DFT results

crystal, space group, functional, result
TiMg, Pm-3m, DFT (r2SCAN), unit cell volume (2 atoms) 37.55 Å³
Ag₃CuAu₂Sn₂, Amm2, DFT (PBEsol), unit cell volume 282.3 Å³; number of formula units Z 2; volume per atom 17.65 Å³
La₂Al₃Ge, Pmm2, PBEsol+D3(BJ), unit cell volume 137.1 Å³; number of formula units Z 1; volume per atom 22.86 Å³
NiSe, P4₂/mnm, DFT (r2SCAN), unit cell volume (Z = 4) 150.0 Å³
HoTi2B6, P6/mmm, DFT (PBE), unit cell volume 85.95 Å³; number of atoms in the cell 9
LiFeS2, R3m, DFT (r2SCAN), unit cell volume (hexagonal axes) 237.8 Å³; number of atoms in the cell 12
Cu3Si4O10(OH)2, P-1, r2SCAN+U+rVV10, unit cell volume 222.8 Å³; number of atoms in the cell 21
IrMo₂O₆, P4₂/mnm, DFT (r2SCAN), unit cell volume (18 atoms) 197.1 Å³; volume per atom 10.95 Å³
TiNi₄Ga, C2/m, hybrid DFT (HSE06), unit cell volume 140.6 Å³; number of atoms in the cell 12
Li₂Zn₂AsP, P-4m2, BLYP, unit cell volume (6 atoms) 106.5 Å³; volume per atom 17.75 Å³
PdPb₄, Ccce, EAM (force field), unit cell volume 578.5 Å³; number of formula units Z 4
Cs2KP7, P1, DFT (r2SCAN), unit cell volume 337.1 Å³; number of atoms in the cell 10
HfZr9In2, P4/mmm, DFT (r2SCAN), unit cell volume 272.0 Å³; number of atoms in the cell 12
Pb₂ScTaO₆, Pmm2, DFT (r2SCAN), unit cell volume 138.2 Å³; number of formula units Z 1
Zn2SnGeAs4, Ama2, DFT (r2SCAN), unit cell volume 769.6 Å³; number of formula units Z 4
SrCaYAgSe₄, P2/m, rev-vdW-DF2, unit cell volume (8 atoms) 211.1 Å³
Tl₂Hg₃Te₄, C2/c, DFT (PBEsol), unit cell volume 1122 Å³; number of atoms in the cell 36
AgCd, Fd-3m, DFT (r2SCAN), unit cell volume 302.0 Å³; number of atoms in the cell 16
Co₃Si, Pm-3m, SCAN, unit cell volume (Z = 1) 43.88 Å³; volume per atom 10.97 Å³
ordered AlAs₀.₅Sb₀.₅, P3m1, DFT (r2SCAN), unit cell volume 208.9 Å³; number of atoms in the cell 8
Ba2SnS4, P21/m, r2SCAN+SOC, unit cell volume 421.0 Å³; number of atoms in the cell 14
Cu2ZnI4, P-42m, r2SCAN+SOC, unit cell volume (7 atoms) 218.4 Å³
Ni₃Sn, P6₃/mmc, HSE12, unit cell volume 98.96 Å³; number of formula units Z 2
K₄V₂O₇, C2/m, DFT (r2SCAN), unit cell volume (Z = 2) 451.4 Å³
vacancy-ordered double perovskite Cs₂TeI₆, -, DFT (r2SCAN), unit cell volume (36 atoms) 1684 Å³
BaCa2In6O12, P-6, DFT (r2SCAN), unit cell volume (Z = 1) 276.2 Å³
CoNi2RhAl4, Pmmm, DFT (PBEsol), unit cell volume (Z = 1) 96.08 Å³
Zr₂NbTe₂, I4/mmm, rVV10, unit cell volume 252.7 Å³; number of formula units Z 2
ordered Fe₂Sb₀.₅P₀.₅, P4mm, SevenNet-0 (machine-learned potential), unit cell volume (6 atoms) 79.79 Å³
NbSiC₂, P3m1, PET-OMat-S (machine-learned potential), unit cell volume 149.4 Å³; number of formula units Z 3; volume per atom 12.45 Å³
Cd₂InSbO₆, R3, optPBE-vdW, unit cell volume (hexagonal axes) 394.3 Å³; number of formula units Z 3
Ca₂SnCl₆, P-31m, r2SCAN+rVV10, unit cell volume (9 atoms) 253.0 Å³